Calculated properties

Fe<sub>5</sub>Si<sub>2</sub>B (I4/mcm) was studied in DFT (r2SCAN), where its share of sunlight that a flat surface absorbs equals 44 %, its transmittance of daylight through a film 10 nm thick equals 23 %, its plasmonic quality −ε1/ε2 at 633 nm equals 0.00 and its reflectance at 633 nm equals 54 %.

GaSn<sub>2</sub>Bi (I-42d) (wavelength: 555, thickness: 200) was studied in DFT (r2SCAN), where its share of sunlight that a flat surface absorbs equals 52 %, its transmittance of daylight through a film 200 nm thick equals 0.00 %, its width of the hyperbolic range of photon energy equals 0.00 eV and its contrast of the reflectance between polarisations at 555 nm equals 1 points.